Simulation summary

Task: estimate the r2SCAN+rVV10 result for Zn3AsIBr2 [Pm, monoclinic].
Answer: Zn 3d electron count per atom (filled states) 10, centre of gravity of the occupied Zn 3d states with respect to the top of the valence band -6.82 eV, As 4s electron count per atom (filled states) 1.8, centre of gravity of the occupied As 4s states with respect to the top of the valence band -10.46 eV, As 4p electron count per atom (filled states) 4.6 and centre of gravity of the occupied As 4p states with respect to the top of the valence band -1.96 eV

Task: estimate the r2SCAN + spin-orbit coupling result for Ag2InAlTe4 [I-4] (remark: The undoped crystal's own electrons and holes change the coefficient by 10 μV/K or more up to 10¹⁸ per cm³ at 900 K, and the second set's often at heavier doping and lower temperature too. Those values hang on the gap, and on giving electrons and holes the same relaxation time. r2SCAN usually makes a gap too narrow. HSE06 gives these bands a gap of 1.32 eV).
Answer: undoped Seebeck coefficient at 600 K in the density-of-states scattering model -790 uV/K and undoped Seebeck coefficient at 900 K in the density-of-states scattering model -523 uV/K